Q: What does r2SCAN+rVV10 give for cubic K3SbS3 (P2_13)?
A: The shear modulus is 11 GPa and the Young's modulus is 27 GPa.

Q: What does r2SCAN+U give for orthorhombic CaMnGeO4 (Pnma)?
A: The shear modulus is 45.9 GPa, the Young's modulus is 120 GPa, the Poisson ratio is 0.31, the density is 4.08 g/cm³, the hydrostatic bulk modulus is 102 GPa and the universal anisotropy index is 0.16.

Q: What does r²SCAN give for the (110) surface of Hf5Co4Zn (P4/mmm) (4.4 Å film) (remark: doubtful)?
A: The surface energy is 2.00 J/m².

Q: What does r²SCAN give for tetragonal La2MgAg4Sn3 (P-4m2)?
A: The colour CIELAB (L*) is 76, the colour CIELAB (a*) is -1, the colour CIELAB (b*) is 3 and the colour CIELAB (C*) is 3.

Task: estimate the optB86b-vdW result for the (10-10) surface of InBiSe2 (R-3m) (11.0 Å film) (remark: doubtful: it includes the strain energy of another functional's geometry).
Answer: surface energy 0.51 J/m²

Task: estimate the PBEsol+DMFT at 600 K with a fixed double counting result for hexagonal NdVGe3 (P6_3/mmc) (remark: 4f levels left out).
Answer: magnetic ions' share of the states at the poorer edge of the gap by DMFT, taken as 0 if there is no gap or a wide band sets it 0.00 %

Q: What does r²SCAN give for rhombohedral La2ZnIrO6 (R-3)?
A: The bulk over shear modulus is 3.06, the longitudinal sound speed is 5.41 km/s, the transverse sound speed is 2.58 km/s, the mean sound speed is 2.90 km/s, the Debye temperature is 373 K and the minimum lattice thermal conductivity is 1.1 W/(m K).

Task: estimate the r2SCAN shifted to the HSE06 gap result for CaIn2S4 (P4122).
Answer: refractive index at long wavelengths 2.42, electronic permittivity 5.84, refractive index at 589 nm 2.67, birefringence at long wavelengths 0.007, birefringence at 589 nm 0.033 and onset of direct absorption at 1 per μm 2.00 eV

Q: What does HISS give for monoclinic PbCdSn2Te4 (P2/m)?
A: The theoretical band gap is 0.00 eV.

Task: estimate the r²SCAN result for the (101) surface plane of orthorhombic Al2SeO6 (Pnnm).
Answer: surface ionization energy 7.93 eV

Task: estimate the r²SCAN result for orthorhombic BaNi2As4 (Fddd).
Answer: plasma frequency 2.54 eV, rms Fermi velocity 3.43 ×10⁵ m/s, resistivity times mean free path 28.4 ×10⁻¹⁶ Ω m², lowest plasma frequency 2.32 eV, highest plasma frequency 2.73 eV and resistivity times mean free path along best axis 24.1 ×10⁻¹⁶ Ω m²

Task: estimate the r2SCAN with spin–orbit coupling result for Zr2Pd2AlBi (I-42d) (remark: The undoped crystal's own electrons and holes change the coefficient by 10 μV/K or more up to 10¹⁹ per cm³ at 600 K and up to 10²⁰ at 900 K, and the second set's often at heavier doping and lower temperature too. Those values, of which some even have their sign reversed, hang on the gap, and on giving electrons and holes the same relaxation time. HSE06 gives these bands a gap of 0.68 eV).
Answer: undoped conductivity over relaxation time (300 K) 4.4e-05 ×10¹⁸ per Ω m s, undoped conductivity over relaxation time (600 K) 0.040 ×10¹⁸ per Ω m s and undoped conductivity over relaxation time (900 K) 0.49 ×10¹⁸ per Ω m s